Computed values

Task: estimate the DFT-r2SCAN result for BaCaZn2Ag2 [P-3m1].
Answer: unit-cell volume 153.0 Å³ and number of formula units Z 1

Task: estimate the SevenNet-0 (machine-learned potential) result for vacancy-ordered double perovskite Rb2SnCl6.
Answer: unit cell volume (36 atoms) 1147 Å³ and volume per atom 31.85 Å³

Q: What does r2SCAN+U give for Lu2VO5 [P21/m]?
A: The unit cell volume is 201.1 Å³ and the number of formula units Z is 2.

Task: estimate the PET-MAD-S 1.6 (machine-learned potential) result for trigonal W2Mo intermetallic [P-3m1, trigonal].
Answer: unit-cell volume (Z = 1) 47.60 Å³

Q: What does r2SCAN+rVV10 give for orthorhombic silver bismuth tantalum sulfide AgBi2TaS6 [Pmc21, orthorhombic]?
A: The volume of the conventional unit cell is 461.8 Å³ and the number of formula units Z is 2.

Q: What does r2SCAN+rVV10 give for CuGa2Cl8 [P21/c]?
A: The volume of the conventional unit cell (Z = 2) is 560.1 Å³.

Task: estimate the r2SCANh result for BaAu2SiSe4 [C2221].
Answer: unit cell volume 881.0 Å³ and number of atoms in the cell 32

Q: What does SevenNet-0 (machine-learned potential) give for rhombohedral Co2TiCu2 intermetallic [R-3m, rhombohedral]?
A: The volume of the conventional unit cell (hexagonal axes, 15 atoms) is 186.8 Å³.

Task: estimate the DFT-PBEsol result for hexagonal SiC [P63mc, hexagonal].
Answer: unit cell volume (32 atoms) 330.6 Å³

Q: What does PBEsol+D3(BJ) give for delafossite AgAlO2 [R-3m]?
A: The unit cell volume (hexagonal axes) is 129.6 Å³ and the number of atoms in the cell is 12.

Task: estimate the rVV10 result for monoclinic Ga3BiSeTe5 [Cm, monoclinic].
Answer: volume of the conventional unit cell (20 atoms) 635.3 Å³

Q: What does DFT-r2SCAN give for tetragonal indium hafnium tantalum oxide InHf2TaO8 [I-42m, tetragonal]?
A: The unit cell volume is 271.0 Å³, the number of formula units Z is 2 and the volume per atom is 11.29 Å³.

Q: What does DFT-PBEsol give for monoclinic SiGe2N4 [P21/m, monoclinic]?
A: The conventional cell volume is 163.8 Å³ and the number of atoms in the cell is 14.

Q: What does PET-OMAD-S+D3(BJ) (machine-learned potential) give for SrC2-II [C2/c]?
A: The unit-cell volume (Z = 4) is 216.6 Å³.

Q: What does DFT-PBEsol give for trigonal AuSnCo6In4 intermetallic [P3m1, trigonal]?
A: The cell volume V (Z = 1) is 189.4 Å³.

Task: estimate the r2SCAN+rVV10 result for KInSn2Se6 [P1].
Answer: cell volume 309.8 Å³ and number of formula units Z 1

Task: estimate the DFT-r2SCAN result for tetragonal Nb5Cr intermetallic [P4/mmm, tetragonal].
Answer: volume of the conventional unit cell (Z = 1) 101.5 Å³

Task: estimate the r2SCAN+rVV10 result for tetragonal AgPS3 [P42/mnm, tetragonal].
Answer: conventional cell volume 466.2 Å³ and number of formula units Z 4

Task: estimate the r2SCAN-L result for rhombohedral sodium lanthanum hafnium oxide NaLaHf2O6 [R3, rhombohedral].
Answer: unit cell volume (hexagonal axes, Z = 3) 395.8 Å³

Task: estimate the DFT-r2SCAN result for cubic tungsten oxide WO3 [Pm-3m, cubic].
Answer: volume of the unit cell (4 atoms) 55.21 Å³

Q: What does DFT-r2SCAN give for Ta2Rh3Au [Pm]?
A: The cell volume V (Z = 1) is 93.49 Å³.

Task: estimate the DFT-r2SCAN result for orthorhombic Ta2VGeC [Cmcm, orthorhombic].
Answer: unit cell volume (20 atoms) 275.8 Å³

Task: estimate the r2SCAN+rVV10 result for monoclinic GeFBr [C2/m, monoclinic].
Answer: unit cell volume 289.0 Å³ and number of atoms in the cell 12

Task: estimate the DFT-r2SCAN result for cubic silver tantalum selenide Ag3TaSe4 [P-43m, cubic].
Answer: cell volume (8 atoms) 241.9 Å³